First-principles data

With PBEsol, we obtain for CHfNTa (P4/mmm) a density of 14.31 g/cm³, a mean nearest-neighbour distance of 2.231 Å, a unit cell dimension a of 3.156 Å, a length of lattice vector c of 4.491 Å and a mean Ta-site bond distance (CN = 6) of 2.236 Å.
Calculations on Ti₃W₂Zn (P3̄m1) with r2SCAN yield a density of 10.20 g/cm³, a decomposition energy ΔEd (compound minus competing phases) of 137 meV atom⁻¹, a cohesion energy of 5.23 eV/atom and a density of states at the Fermi level of 0.96 per eV per atom.